DFT results

| Crystal | Symmetry | Case | Theory | Remark | Result |
|---|---|---|---|---|---|
| Zr₃CrS₈ | R-3m, no. 166 | - | r2SCAN+rVV10 | - | orbital-resolved DOS at E_F for Cr 3d (eV⁻¹ per Cr atom) 1.15; orbital-resolved DOS at E_F for Zr 4d (eV⁻¹ per Zr atom) 0.070; orbital-resolved DOS at E_F for S 3p (eV⁻¹ per S atom) 0.63 |
| AlZn₃Mg | P2₁/m, no. 11 | - | r2SCAN | - | enthalpy of formation -0.03 eV atom⁻¹ |
| Cu3CrSe4 | P-43m | - | r2SCAN | - | G-modulus 18.4 GPa; modulus of elasticity 47.3 GPa; lateral contraction ratio ν 0.29; density ρ 5.29 g/cm^3; incompressibility K 37.1 GPa; A^U 0.13 |
| Cr₂AcRbO₈ | P-3m1, no. 164 | - | HSE06 | - | calculated E_g 4.29 eV |
| AlIr₄La₂Si₃ | P-4m2, no. 115 | - | r2SCAN | - | G-modulus 59.1 GPa; modulus of elasticity 159 GPa; lateral contraction ratio ν 0.34; density ρ 10.8 g/cm^3; incompressibility K 169 GPa; A^U 0.35 |
| CsKMoBr6 | P312 | - | r2SCAN+U+rVV10 | - | ΔE_hull 123 meV atom⁻¹; density ρ 3.41 g/cm^3 |
| Fe5(TeO3)6Cl2 | P1 | - | r2SCAN+U+rVV10 | - | electron effective mass m_e* at 6° from a 7.3 m0; effective electron mass at 20° to the b* axis 29 m0 |
| LuCaNaH₆ | P-6, no. 174 | -0.8% isotropic strain within the (11-20) plane | HSE06 | - | lattice parameter a 5.743 Å; length of lattice vector c 3.378 Å; density ρ 4.176 g/cm^3; avg. NN distance r_NN 2.186 Å; minimum distance from H to its nearest neighbors 2.164 Å; distance from hydrogen to the furthest atom in its first coordination sphere 2.603 Å |
| Mg5AgGa2 | Pbam | - | r2SCAN | - | elastic stiffness constant C44 26.9 GPa; elastic stiffness constant C55 25.1 GPa; elastic stiffness constant C66 7.4 GPa |
| double perovskite CaBa₂TeO₆ | - | Vac(Te) defect | r2SCAN with HSE06 band edges | further charges may be stable | zero-phonon line for electron capture in charge state -1 2.74 eV; E_rel (e⁻ capture at q = -1) 0.93 eV; mean phonon energy ħω for electron capture at q = -1 42 meV; lower-bound Huang-Rhys factor for capture of an electron by the defect with charge -1 22.4; classical energy barrier to non-radiative electron capture by the defect in charge state -1 0.88 eV; PL peak position for radiative electron capture by the -1 charge state 1.81 eV |
| Pd₈Te₂S | C2/m, no. 12 | - | HSE06 | - | calculated band gap with SOC 0.00 eV |
| Co₇Nb₂ | Fmmm, no. 69 | - | r2SCAN with spin–orbit coupling | - | magnetocrystalline anisotropy constant 0.60 MJ/m³; magneto-crystalline anisotropy energy E_MCA 0.059 meV per magnetic atom; anisotropy field B_a 1.5 T; κ (magnetic hardness) 0.84; theoretical (BH)_max 214 kJ/m³; spin magnetization μ₀M 1.04 T |
| V₂CaO₅ | Pmmn, no. 59 | - | r2SCAN+U | - | density ρ 3.69 g/cm^3; formation energy with respect to competing phases -16 meV atom⁻¹ |
| SiF | P-3m1, no. 164 | - | r2SCAN+rVV10 | - | density ρ 2.16 g/cm^3; formation energy with respect to competing phases 331 meV atom⁻¹; cohesive energy 4.63 eV atom⁻¹ |
| Zn4SiGe3O12 | Cm | +3% biaxial strain in the (010) plane, other dimensions held | PET-OMAD-S (machine-learned potential) | - | energy relative to the unstrained structure 5.525 meV atom⁻¹; mean biaxial stress (tension positive) 1.866 GPa |
| Al₅Ba₅Si | P-6m2, no. 187 | - | r2SCAN | - | lattice parameter a 6.013 Å; length of lattice vector c 11.05 Å |
| HfSi₂ | Fddd, no. 70 | - | r2SCAN | - | elastic stiffness constant C44 77.0 GPa; elastic stiffness constant C55 109 GPa; elastic stiffness constant C66 102 GPa |
| WCo2Ni | P4/mmm | - | r2SCAN | - | real part of the dielectric function at 633 nm 3.3; imaginary permittivity ε″ at 633 nm 48 |
| C₈H₉NOS | P-1, no. 2 | - | r2SCAN with spin–orbit coupling | - | r2SCAN gap with SOC 3.68 eV |
| TiK₈As₄ | Fd-3m, no. 227 | - | r2SCAN+rVV10 | - | ΔE_hull 0.0 meV atom⁻¹; cohesive energy 2.53 eV atom⁻¹; density ρ 2.50 g/cm^3 |
| Ba2IrO4 | P21/c | - | r2SCAN | - | ΔE_hull 67 meV atom⁻¹; cohesive energy 5.30 eV atom⁻¹; density ρ 6.89 g/cm^3; ΔE_f with SOC -2.077 eV atom⁻¹ |
| Pnma SrRuO3(100) on F-43m BP(110) | - | - | r2SCAN+rVV10 | this method failed a lab check: work of separation | work per unit area to separate the interface into two free surfaces 2.61 J/m^2 |
| MgZrO3 | R-3 | - | G0W0 with spin-orbit coupling | - | calculated E_g 7.01 eV |
| CdMg₂Se₃ | Cc, no. 9 | Se 3d core level, reference: 2H-NbSe2, in space group 194 | r2SCAN | - | VBM-referenced binding energy (BE) 52.73 eV; core-level binding energy shift -0.37 eV; initial-state contribution to the core-level shift -1.44 eV; screening correction to the initial-state core-level shift 1.07 eV |